Simulation summary

[MACE-MPA-0 (machine-learned potential)] cubic Laves phase yttrium dialuminide: cell volume (24 atoms) = 488.9 Å³
[PET-OMat-S (machine-learned potential)] TiSi3C4 (P3m1): cell volume (Z = 1) = 89.57 Å³
[PET-OMat-S (machine-learned potential)] Ni2SeTe2 (P-1): cell volume = 206.4 Å³, number of atoms in the cell = 10
[DFT (PBEsol)] Fe2PdAl2B2 (Cmmm): cell volume = 144.9 Å³, number of atoms in the cell = 14
[rigid-ion Morse (force field)] Ba3Ti2SnO9 (P4/mmm): cell volume = 198.6 Å³, number of atoms in the cell = 15
[r2SCAN meta-GGA] V7Ru5 (Cmmm): cell volume = 319.0 Å³, number of formula units Z = 2
[r2SCAN meta-GGA] PbHg2ZnTe4 (R3m): cell volume (hexagonal axes) = 871.7 Å³, number of atoms in the cell = 24
[r2SCAN meta-GGA] BaAgZn2 (R-3m): cell volume (hexagonal axes, 12 atoms) = 307.9 Å³